Formula, Space group, Method, Remark, Result
PZT 50/50, P4mm, SevenNet-l3i5 (machine-learned potential), -, unit-cell volume (10 atoms) 143.8 Å³; volume per atom 14.38 Å³
MnCo5Ni4, Pmmm, PBEsol, doubtful, cell volume (Z = 1) 103.5 Å³
CuMg2InSe4, Pmn21, r²SCAN, -, unit cell volume 407.5 Å³; number of formula units Z 2
Zr3Ga4, Immm, MACE-MPA-0 (machine-learned potential), -, volume of the conventional unit cell (14 atoms) 263.8 Å³
AgNb3O8, P2_1/c, r²SCAN, -, unit cell volume 602.4 Å³; number of atoms in the cell 48
Th2Cu, I4/mcm, PBEsol, -, unit cell volume (Z = 4) 291.8 Å³
gadolinium fluoride, Pnma, r²SCAN, -, unit cell volume (Z = 4) 201.0 Å³
BaPbMo2O6, Fm-3m, HSE06, -, conventional cell volume 510.0 Å³; number of atoms in the cell 40
MnNi5, Cmmm, r²SCAN, -, volume of the conventional unit cell 131.8 Å³; number of atoms in the cell 12
YScAl2Ge2, Pm, LDA, -, conventional cell volume (6 atoms) 109.5 Å³
LaLu5Nb2O14, C2/m, SevenNet-0 (machine-learned potential), -, unit cell volume 573.1 Å³; number of atoms in the cell 44
TaMo4, I4/m, EAM (force field), -, cell volume (10 atoms) 160.1 Å³; volume per atom 16.01 Å³
TiIrRhGa, I-4m2, r²SCAN, -, unit cell volume 113.4 Å³; number of atoms in the cell 8; volume per atom 14.17 Å³
V2CrTi, P4/mmm, PBEsol, -, unit-cell volume 52.61 Å³; number of atoms in the cell 4
B2 RuZr, -, HSEsol, -, unit cell volume 33.54 Å³; number of formula units Z 1; volume per atom 16.77 Å³
Sr2NbO4, I4/mmm, SCAN+rVV10, -, cell volume 202.5 Å³; number of formula units Z 2; volume per atom 14.47 Å³